First-principles data

## amorphous Si0.5Al0.35Sr0.15O1.413N0.175
r²SCAN+rVV10 results
remark: a learned potential made the glass
density: 2.939 g/cm³
Young's modulus: 88.244 GPa
mean coordination of the cations: 4.565
mean bond length: 1.932 Å
formation energy: -2.895 eV/atom

## Cu3BiS4 in No. 121
r2SCAN results
density: 5.424 g/cm³
mean distance to the nearest neighbour: 2.321 Å
lattice constant a: 5.470 Å
lattice constant c: 10.80 Å
mean distance from the Bi site to its 4 nearest neighbours: 2.626 Å